DFT results

Nb2WRe5N12 (niobium tungsten rhenium nitride) (space group P321) was studied in DFT-PBEsol, where its unit cell volume equals 223.6 Å³ and its number of formula units Z equals 1. Within DFT (LDA), Pb2HgSTe2 (space group Imm2) is found to have a unit cell volume (Z = 2) of 332.0 Å³. Na2HgSe2 (sodium mercury selenide) (space group I4/mmm) was studied in DFT-HSE06, where its unit-cell volume (Z = 2) equals 300.3 Å³. Nb2TiCaBa4O12 (space group R3m) was studied in DFT-r2SCAN, where its cell volume (hexagonal axes, Z = 3) equals 859.8 Å³. Within DFT-PBEsol, AgYSSe (space group R-3m) is found to have a cell volume (hexagonal axes, 24 atoms) of 536.2 Å³. YNiSi2 (yttrium nickel silicide) (space group R-3m) was studied in PET-OMat-S (machine-learned potential), where its volume of the conventional unit cell (hexagonal axes) equals 198.1 Å³ and its number of formula units Z equals 3. Within DFT-r2SCAN, spinel ZnIn2O4 (space group Fd-3m) is found to have a unit cell volume of 711.2 Å³ and a number of atoms in the cell of 56. Within DFT-HSE06, Ni4GeO6 (space group Pmma) is found to have a unit cell volume (22 atoms) of 216.7 Å³ and a volume per atom of 9.850 Å³. Within MACE-MPA-0 (machine-learned potential), K2HfRuO6 (potassium hafnium ruthenium oxide) (space group Fm-3m) is found to have a conventional cell volume of 524.5 Å³ and a number of formula units Z of 4. Within DFT-r2SCAN, MgIr2S4 (space group Fd-3m) is found to have a unit cell volume of 1046 Å³ and a number of atoms in the cell of 56. Within Stillinger-Weber (force field), ZnCdSSe (space group P3m1) is found to have a cell volume of 95.29 Å³ and a number of formula units Z of 1. BaAl2PbO6 (barium aluminum lead oxide) (space group R-3) was studied in DFT-PBEsol, where its cell volume (hexagonal axes, Z = 3) equals 443.2 Å³. the Ca-Hg compound CaHg5 (space group P6/mmm) was studied in PET-OMAD-S (machine-learned potential), where its unit-cell volume equals 151.9 Å³ and its number of atoms in the cell equals 6. Within DFT-r2SCAN, CuAu3S2 (copper gold sulfide) (space group C2/c) is found to have a unit cell volume of 1108 Å³ and a number of atoms in the cell of 48. Within DFT-PBEsol, YTlSe2 (yttrium thallium selenide) (space group P6_3/mmc) is found to have a unit cell volume of 222.1 Å³ and a number of atoms in the cell of 8. Within DFT-r2SCAN, CaGeS2 (space group P21/m) is found to have a cell volume V of 210.1 Å³ and a number of atoms in the cell of 8. Within HSE06+D3, C6H16O14 (space group P-1) is found to have a conventional cell volume of 258.8 Å³, a number of atoms in the cell of 36 and a volume per atom of 7.188 Å³. C16H15N3S2 (space group P-1) was studied in r2SCAN+rVV10, where its conventional cell volume equals 726.5 Å³ and its number of formula units Z equals 2. Within DFT-r2SCAN, Zn2SiO4-III (space group Pnma) is found to have a volume of the conventional unit cell of 346.6 Å³ and a number of formula units Z of 4. Within DFT-r2SCAN, the Ba-Rh compound BaRh2 (space group Fd-3m) is found to have a cell volume (Z = 8) of 485.4 Å³ and a volume per atom of 20.23 Å³. Within r2SCAN+rVV10, B2 ScCd (space group Pm-3m) is found to have a unit cell volume (2 atoms) of 43.30 Å³. Within DFT-r2SCAN, SnSe2 (space group Pnma) is found to have a unit cell volume of 981.4 Å³ and a number of formula units Z of 12. Within DFT-r2SCAN, FrSiP2O7F (space group P2_1) is found to have a cell volume V (24 atoms) of 358.3 Å³ and a volume per atom of 14.93 Å³. SrPtGe3 (strontium platinum germanide) (space group I4mm) was studied in DFT-PBEsol, where its volume of the conventional unit cell equals 202.4 Å³ and its number of atoms in the cell equals 10. Within DFT-r2SCAN, ruthenium monophosphide (space group C2/m) is found to have a unit-cell volume (8 atoms) of 109.0 Å³ and a volume per atom of 13.63 Å³. ordered Zr0.8Ti0.2In (space group P4/mmm) was studied in PET-OMAD-S (machine-learned potential), where its unit cell volume equals 206.5 Å³, its number of atoms in the cell equals 10 and its volume per atom equals 20.65 Å³. GeO2 (space group C2221) was studied in SevenNet-0+D3(BJ) (machine-learned potential), where its unit-cell volume (Z = 8) equals 382.9 Å³. HfZr2N3 (hafnium zirconium nitride) (space group I4/mmm) was studied in DFT-PBE, where its unit cell volume (12 atoms) equals 143.9 Å³. Within DFT-PBEsol, ordered SrHf0.5Ti0.5O3 (space group P4/mmm) is found to have a cell volume (10 atoms) of 127.8 Å³ and a volume per atom of 12.78 Å³. CaDyReH6 (space group F-43m) was studied in DFT-r2SCAN, where its cell volume V (36 atoms) equals 365.8 Å³. A15 tantalum was studied in DFT-r2SCAN, where its conventional cell volume (8 atoms) equals 148.3 Å³. Within DFT-r2SCAN, Mg2ZnO3 (magnesium zinc oxide) (space group P-3m1) is found to have a cell volume V (Z = 1) of 56.61 Å³ and a volume per atom of 9.435 Å³.